DFT results

Task: estimate the M11 result for Ag2CdSnTe4 (space group I-42m) (+2% uniaxial strain along [001], other dimensions held).
Answer: calculated E_gap 4.48 eV

Task: estimate the HSE06 result for GaAl2In3Sb6 (space group P31m).
Answer: calculated E_gap 0.76 eV

Task: estimate the HSE06 result for Al2Ga5PAs6 (space group R3m).
Answer: calculated E_gap 1.80 eV

Q: What does r2SCAN give for Ag2MgLa2 (space group P4/mbm)?
A: The calculated E_gap is 0.00 eV.

Q: What does HSE06 give for beryllium sulfide (BeS) (space group P-3m1)?
A: The calculated E_gap is 4.53 eV.
Measurements on BeS (F-43m) find a band gap of 5.5 eV.

Q: What does r2SCAN+rVV10 give for C26H28N6O4S2 (space group P-1)?
A: The calculated E_gap is 2.88 eV.

Task: estimate the HSE06 result for Mg3Ba2H10 (space group C2/m).
Answer: calculated E_gap 4.03 eV

Q: What does r2SCAN give for zinc metasilicate (ZnSiO3) (space group R32)?
A: The calculated E_gap is 4.07 eV.

Task: estimate the r2SCAN result for Ru5Ti3 (space group P4/mmm).
Answer: calculated E_gap 0.00 eV

Task: estimate the HSE06 result for Ti2Pt2GaBi (space group I-42d).
Answer: calculated E_gap 1.21 eV

Task: estimate the r2SCAN+rVV10 result for Bi2InNaFr2 (space group Ibam).
Answer: calculated E_gap 0.35 eV

Task: estimate the HSE06 result for La4S2TeSeH4 (space group C2/m).
Answer: calculated E_gap 2.73 eV

Task: estimate the r2SCAN result for In2Pt3RhY2 (space group P3m1).
Answer: calculated E_gap 0.00 eV

Q: What does HSE06 give for Sn3Pd2RhY3 (space group P-62m)?
A: The calculated E_gap is 0.00 eV.

Q: What does MS-B86bl give for CuAsSe4 (space group C2/m)?
A: The calculated E_gap is 0.00 eV.

Task: estimate the HSE06 result for V7TaSr32N32 (space group P1).
Answer: calculated E_gap 0.58 eV

Task: estimate the HSE06 result for KTP-type NaTiO5P.
Answer: calculated E_gap 5.04 eV

Q: What does LDA give for Pt2NdSiGe (space group I4mm) (1/1 superlattice)?
A: The calculated E_gap is 0.00 eV.

Q: What does HSE06 give for Sn3PbSe4 (space group P21/m)?
A: The calculated E_gap is 1.10 eV.

Task: estimate the r2SCAN+rVV10 result for La4Te3 (space group C2/m).
Answer: calculated E_gap 0.00 eV

Task: estimate the HSE06 result for Sr4FeNbO8 (space group Cmmm).
Answer: calculated E_gap 3.07 eV

Task: estimate the AM05 result for In4Al2Ba3 (space group C2/m) (with the lattice vectors of Sr3Al2In4).
Answer: calculated E_gap 0.00 eV

Task: estimate the r2SCAN+U result for V2RuO6 (space group Pnnm).
Answer: calculated E_gap 0.24 eV

Task: estimate the GW (G0W0 from r2SCAN) result for MgAgPS2O2 (space group C2).
Answer: calculated E_gap 4.26 eV